Within mBEEF, MnCo2PtNi4 in P4/mmm (remark: another spin order may be lower) is found to have a net magnetic moment of 10.45 μB per formula unit. Within PBE0, scandium sesquioxide (Sc2O3) in R-3c is found to have a net magnetic moment of 0.00 μB per formula unit. Within DFT-PBE, TlCuTe in P4/nmm is found to have a net magnetic moment of 0.00 μB per formula unit. Zr5Al2SiN in Cc was studied in DFT-r2SCAN, where its net magnetic moment equals 0.00 μB per formula unit. BaMoWO6 in P-31c was studied in DFT-HSE06 (remark: another spin order may be lower), where its net magnetic moment equals 2.00 μB per formula unit. Fe5Co2MnPtNi in Pm was studied in DFT-r2SCAN (remark: another spin order may be lower), where its net magnetic moment equals 22.28 μB per formula unit. Within PBEsol+SOC, ScNi4Co in F-43m is found to have a net magnetic moment of 2.99 μB per formula unit. LiTe2O4Cl in P4/mmm was studied in r2SCAN+rVV10, where its net magnetic moment equals 0.00 μB per formula unit. Rb2HgCrF6 in Fm-3m was studied in DFT-r2SCAN (remark: another spin order may be lower), where its net magnetic moment equals 2.48 μB per formula unit. Within DFT-PBE, Sc3Mn2Sb3 in P63/mcm is found to have a net magnetic moment of 0.00 μB per formula unit. CdZn3SeS3 in R3m was studied in HSEsol, where its net magnetic moment equals 0.00 μB per formula unit. Within r2SCAN+rVV10, Ba3ZrOsO7 in I4mm (remark: another spin order may be lower) is found to have a net magnetic moment of 1.98 μB per formula unit. NbWS5 in Pm was studied in r2SCAN+rVV10, where its net magnetic moment equals 0.02 μB per formula unit. Within DFT-r2SCAN, Ca2Ru2Al2B in C2/m is found to have a net magnetic moment of 0.00 μB per formula unit. Within DFT-r2SCAN, TiCr2In in P4mm is found to have a net magnetic moment of 0.21 μB per formula unit. K2Mn(BO3)2 in R-3m was studied in DFT-r2SCAN, where its net magnetic moment equals 0.00 μB per formula unit.